Computed values

According to r2SCAN, hexagonal Sc4GeC2Bi (P-6m2) has a field gradient Vzz (Ge) of -25.2 ×10²¹ V/m², a field gradient's asymmetry (Ge) of 0.00, a quadrupole coupling size (Ge) of 119 MHz, a highest NQR line (Ge) of 19.9 MHz, a field gradient Vzz (C) of 0.48 ×10²¹ V/m² and a field gradient's asymmetry (C) of 0.00. According to r2SCAN, CuPdS2 (C2/m) has a formation energy of -0.23 eV/atom. According to r2SCAN+rVV10, ErI3 (C2/m) has a nearest neighbours (Er–I) of 2.99 Å. At the r2SCAN+U level, monoclinic FeMgCuLaO6 (Pc) shows a mean spins with what they induce (Fe) of 4 μB. According to r2SCAN, amorphous Al2Sr2O5 on GaN (remark: a learned potential made the glass) has an insulator density of 3.65 g/cm³ and an insulator's optical permittivity of 2.80. According to r2SCAN, langasite-type barium tantalum gallium silicate has an energy above hull of 0.0 meV/atom, a cohesive energy of 6.03 eV/atom, a density of 5.48 g/cm³ and a formation energy with spin-orbit coupling of -2.913 eV/atom. At the rVV10 level, a neutral vacant Se site (site 1 of 3) in monoclinic Hf2Se3Te (C2/m) (calculated in a cell of 24 atoms) shows a density of states within about 0.4 eV of the Fermi level of 0.375 states/eV per atom. At the r2SCAN level, hexagonal Al3Ti5Zr (P63/mcm) shows a largest spin moment within a sphere of 0.61 μB and a best other order less best altermagnet of -4.7 meV per magnetic atom. According to r2SCAN, monoclinic TiCr2S4 (C2/m) has a rms displacement at 298 K (S, a) of 0.079 Å, a rms displacement at 298 K (S, b) of 0.075 Å and a rms displacement at 298 K (S, c) of 0.074 Å. According to r2SCAN, monoclinic RhY2SrO6 (P21/c) has a shear modulus of 56.3 GPa, a Young's modulus of 146 GPa, a Poisson ratio of 0.30, a density of 5.65 g/cm³, a hydrostatic bulk modulus of 113 GPa and a universal anisotropy index of 0.60. According to r2SCAN, Ba2Cu2AlF11 (P32) has a nearest neighbours (Al–F) of 1.77 Å, a nearest neighbours (Cu–F) of 1.88 Å and a nearest neighbours (Ba–F) of 2.66 Å. According to r2SCAN, monoclinic RuCa3O6 (P21/c) has a rms displacement at 298 K (Ca, a) of 0.090 Å, a rms displacement at 298 K (Ca, b) of 0.081 Å, a rms displacement at 298 K (Ca, c) of 0.093 Å, a rms displacement at 298 K (Ru, a) of 0.062 Å, a rms displacement at 298 K (Ru, b) of 0.059 Å and a rms displacement at 298 K (Ru, c) of 0.062 Å. At the r2SCAN level, a Ge substitutional on Al (site 2 of 2) in monoclinic Al2GaIn3As6 (Pm) (1/4 substitution) shows a lattice constant a of 7.235 Å, a lattice constant b of 4.195 Å, a lattice constant c of 10.20 Å, a mean distance from the doped site to its 4 nearest neighbours of 2.535 Å and a change in volume per atom of 1.263 %. According to r2SCAN+U, NaFe(SeO4)2 (C2/m) has a rms displacement along one axis at 298 K (Na) of 0.153 Å, a rms displacement along one axis at 298 K (Fe) of 0.090 Å, a rms displacement along one axis at 298 K (Se) of 0.088 Å and a rms displacement along one axis at 298 K (O) of 0.121 Å. At the HSEsol level, cubic InCuZr (F-43m) shows a volume of 19.3 Å³/atom. At the PBE0 level, In on Hf's site next to Sn on Hf's site in monoclinic HfO2 (P21/c) (remark: the host may rearrange around In_Hf–Sn_Hf(+1)) shows a transition level above valence band (+1/0) of 0.71 eV.